Calculated properties

r²SCAN predicts that TaAl (space group P4/mmm) has a unit-cell volume of 33.12 Å³ and a number of atoms in the cell of 2. GGA-PBEsol gives V5Mo (space group P2/m, No. 10) (remark: doubtful: it relaxed to a cell whose proportions differ from the given one's by over 8%) a unit-cell volume (6 atoms) of 79.91 Å³ and a volume per atom of 13.32 Å³. r²SCAN predicts that copper monoselenide (CuSe) (space group P4/nmm, No. 129) has a unit-cell volume of 78.40 Å³, a number of atoms in the cell of 4 and a volume per atom of 19.60 Å³. GGA-PBEsol predicts that LuInSe2 (space group R3m, No. 160) has a unit-cell volume (hexagonal axes, Z = 3) of 315.3 Å³. OFR2 predicts that Ga4Te3Se3 (space group P1, No. 1) has a unit-cell volume of 279.0 Å³ and a number of atoms in the cell of 10. r2SCAN+rVV10 gives CoSn3Se8 (space group P-3m1, No. 164) a unit-cell volume (Z = 1) of 280.1 Å³. GGA-PBEsol predicts that MgAl2Se4 (space group P-42m, No. 111) has a unit-cell volume (Z = 1) of 173.7 Å³. optB86b-vdW gives Bi2InAlSe6 (space group Pm, No. 6) a unit-cell volume of 263.2 Å³ and a number of formula units Z of 1. SG4 gives BaCu2Sn2 (space group C2/m, No. 12) a unit-cell volume (Z = 2) of 231.4 Å³. r2SCAN+rVV10 gives RbCeHgTe3 (space group Cmcm, No. 63) a unit-cell volume (Z = 4) of 875.8 Å³. HSE06 gives MnFe8Pt3Pd4 (space group P4mm, No. 99) a unit-cell volume of 227.7 Å³ and a number of atoms in the cell of 16. PET-MAD-S 1.6+D3(BJ) (machine-learned potential) gives Te2PtS6 (space group C2/m, No. 12) a unit-cell volume of 416.8 Å³, a number of atoms in the cell of 18 and a volume per atom of 23.15 Å³. vdW-DF2 predicts that Pb3Sn2HgTe6 (space group C2/m, No. 12) has a unit-cell volume (24 atoms) of 904.3 Å³. HSE06 predicts that Au2Sc2SeS3 (space group Cm, No. 8) has a unit-cell volume of 418.6 Å³ and a number of formula units Z of 2. r2SCAN+rVV10 predicts that NaIn4Br5 (space group Amm2) has a unit-cell volume (Z = 2) of 596.8 Å³ and a volume per atom of 29.84 Å³. r²SCAN gives MgRh2Bi4 (space group R-3m, No. 166) a unit-cell volume (hexagonal axes, 21 atoms) of 513.3 Å³. LC-ωPBE gives lead(IV) sulfide (PbS2) (space group I4/mcm, No. 140) a unit-cell volume (12 atoms) of 276.6 Å³. PET-OMat-S (machine-learned potential) predicts that MoWO5 (space group Amm2, No. 38) has a unit-cell volume (14 atoms) of 197.1 Å³. TM gives lacunar spinel Nb4GaS8 a unit-cell volume of 989.2 Å³ and a number of atoms in the cell of 52. GGA-PBEsol predicts that InGa2AlP4 (space group P-4m2, No. 115) has a unit-cell volume of 171.5 Å³ and a number of formula units Z of 1. r2SCAN+rVV10 predicts that MgVS2 (space group R-3m) has a unit-cell volume (hexagonal axes, 12 atoms) of 200.2 Å³. PET-MAD-S 1.6 (machine-learned potential) gives PdPt2NiSi4 (space group Pm, No. 6) a unit-cell volume (8 atoms) of 114.1 Å³ and a volume per atom of 14.26 Å³. LDA predicts that zinc-blende CdTe (space group F-43m) has a unit-cell volume of 265.0 Å³ and a number of formula units Z of 4. r²SCAN gives Ti4CuGa5 (space group P4/m) a unit-cell volume (10 atoms) of 150.7 Å³. r²SCAN predicts that PdRhSe3 (space group R-3) has a unit-cell volume (hexagonal axes, Z = 6) of 593.4 Å³ and a volume per atom of 19.78 Å³. r2SCAN+rVV10 predicts that MgIn2 (space group I4/mmm) has a unit-cell volume (Z = 2) of 141.1 Å³. MACE-MPA-0+D3(BJ) (machine-learned potential) gives GeSnO4 (space group P312, No. 149) a unit-cell volume of 247.6 Å³ and a number of formula units Z of 2. PET-OMat-S (machine-learned potential) gives BaIn2Te4 (space group I422, No. 97) a unit-cell volume of 550.0 Å³ and a number of formula units Z of 2. PET-OMAD-S (machine-learned potential) gives Tl3AsS3 (space group R3m, No. 160) a unit-cell volume (hexagonal axes, 21 atoms) of 536.0 Å³. r²SCAN gives cadmium sulphate (CdSO4) (space group Cmcm, No. 63) a unit-cell volume (24 atoms) of 315.6 Å³. r²SCAN predicts that InGaAl2Bi3As (space group Cm, No. 8) has a unit-cell volume of 495.8 Å³ and a number of formula units Z of 2. LDA predicts that cadmium sulphide (CdS) (space group P63mc, No. 186) has a unit-cell volume (8 atoms) of 195.3 Å³.